| Crystal | Symmetry | Functional | Result |
|---|---|---|---|
| LiGeSbTe₃ | P3m1 | r²SCAN+rVV10 | me* (∥ ab) 0.25 m_e; electron effective mass along the c axis 0.92 m_e |
| MgN₂Cl₂ | C2/m | r²SCAN+rVV10 shifted to the HSE06 gap | long-wavelength limit of the optical refractive index n∞ 1.58; high-frequency relative permittivity 2.49; n(589 nm) 1.59; birefringence in the long-wavelength limit 0.083; birefringence (λ = 589 nm) 0.085; Abbe value 59 |